| compound | space group | theory | result |
|---|---|---|---|
| Zn4MnHf | F-43m | r²SCAN | interband imaginary permittivity ε″ at 3 eV 15; interband imaginary permittivity ε″ at 5 eV 9.4 |
| HfZr2Pd5 | Pbam | r²SCAN | interband imaginary permittivity ε″ at 3 eV 13; interband imaginary permittivity ε″ at 5 eV 12 |
| Au9Ti | C2/m | r²SCAN | interband imaginary permittivity ε″ at 3 eV 9.6; interband imaginary permittivity ε″ at 5 eV 5.7 |
| SnGa3Ir4Ca2 | P-4m2 | r²SCAN | interband imaginary permittivity ε″ at 0.5 eV 54; interband imaginary permittivity ε″ at 0.75 eV 37; interband imaginary permittivity ε″ at 1 eV 31; interband imaginary permittivity ε″ at 1.25 eV 24; interband imaginary permittivity ε″ at 1.5 eV 28; interband imaginary permittivity ε″ at 2 eV 24 |
| ZnNb5B2 | I4/mcm | r²SCAN | interband imaginary permittivity ε″ at 0.5 eV 79; interband imaginary permittivity ε″ at 0.75 eV 52; interband imaginary permittivity ε″ at 1 eV 34; interband imaginary permittivity ε″ at 1.25 eV 32; interband imaginary permittivity ε″ at 1.5 eV 29; interband imaginary permittivity ε″ at 2 eV 23 |
| TbRuAsO | P4/nmm | r²SCAN | interband imaginary permittivity ε″ at 0.5 eV 3.8; interband imaginary permittivity ε″ at 0.75 eV 4.8; interband imaginary permittivity ε″ at 1 eV 4.7; interband imaginary permittivity ε″ at 1.25 eV 4.8; interband imaginary permittivity ε″ at 1.5 eV 4.3; interband imaginary permittivity ε″ at 2 eV 14 |
| AlNiCaSi2 | I-4m2 | r²SCAN | interband imaginary permittivity ε″ at 3 eV 16; interband imaginary permittivity ε″ at 5 eV 10 |
| Al5Zn12La2 | R-3m | r²SCAN | interband imaginary permittivity ε″ at 3 eV 17; interband imaginary permittivity ε″ at 5 eV 5.2 |
| In14Mg20K3 | Pm-3m | r²SCAN | interband imaginary permittivity ε″ at 3 eV 12; interband imaginary permittivity ε″ at 5 eV 1.8 |
| NbCo4Ga3 | R-3m | r²SCAN | interband imaginary permittivity ε″ at 3 eV 19; interband imaginary permittivity ε″ at 5 eV 10 |
| Al2In3Y3 | Cmcm | r²SCAN | interband imaginary permittivity ε″ at 3 eV 16; interband imaginary permittivity ε″ at 5 eV 8.4 |
| Ni7Sc | P-6m2 | r²SCAN | interband imaginary permittivity ε″ at 0.5 eV 112; interband imaginary permittivity ε″ at 0.75 eV 68; interband imaginary permittivity ε″ at 1 eV 54; interband imaginary permittivity ε″ at 1.25 eV 33; interband imaginary permittivity ε″ at 1.5 eV 28; interband imaginary permittivity ε″ at 2 eV 17 |
| GaSrLi | I4/mmm | r²SCAN | interband imaginary permittivity ε″ at 0.5 eV 9.7; interband imaginary permittivity ε″ at 0.75 eV 4.7; interband imaginary permittivity ε″ at 1 eV 7.1; interband imaginary permittivity ε″ at 1.25 eV 22; interband imaginary permittivity ε″ at 1.5 eV 27; interband imaginary permittivity ε″ at 2 eV 17 |
| RuRhPt | I4mm | r²SCAN | interband imaginary permittivity ε″ at 3 eV 20; interband imaginary permittivity ε″ at 5 eV 4.5 |
| BiNb6Ta | Pm-3 | r²SCAN | interband imaginary permittivity ε″ at 0.5 eV 121; interband imaginary permittivity ε″ at 0.75 eV 89; interband imaginary permittivity ε″ at 1 eV 66; interband imaginary permittivity ε″ at 1.25 eV 54; interband imaginary permittivity ε″ at 1.5 eV 44; interband imaginary permittivity ε″ at 2 eV 26 |
| Pd3Be | Cmcm | r²SCAN | interband imaginary permittivity ε″ at 0.5 eV 41; interband imaginary permittivity ε″ at 0.75 eV 43; interband imaginary permittivity ε″ at 1 eV 37; interband imaginary permittivity ε″ at 1.25 eV 33; interband imaginary permittivity ε″ at 1.5 eV 28; interband imaginary permittivity ε″ at 2 eV 20 |